{"compound": "Co3FeMn2Sc2C2", "space_group": "Fmmm", "method": "PBEsol", "mean nearest-neighbour (NN) distance of iron for a coordination number of 2 [Å]": 1.896}